AlNiTi2(1 0 0) slab in I4/mmm, 4.1 Å thin film; DFT (LDA) (remark: doubtful: it includes the strain energy of another functional's geometry); surface energy 2.05 J/m²
C18H16N2O4 in P-1, under an applied pressure of 1.5 GPa; r2SCAN+D3(BJ); longest distance from H to its first shell of neighbours 1.087 Å; change in volume -8.108 %